BaAg4Zn [P-6m2] by DFT-r2SCAN → density 7.91 g/cm³, energy above competing phases 25 meV/atom, cohesive energy 2.66 eV/atom, states at Fermi level 0.38 per eV per atom
AgCu5S4 [Pmmn] by DFT-r2SCAN → electrons per atom (filled shells, Ag 4d) 9.8, band centre from the Fermi level (filled shells, Ag 4d) -3.98 eV, electrons per atom (filled shells, Cu 3d) 9.6, band centre from the Fermi level (filled shells, Cu 3d) -2.61 eV, electrons per atom (filled shells, S 3p) 4.9, band centre from the Fermi level (filled shells, S 3p) -4.01 eV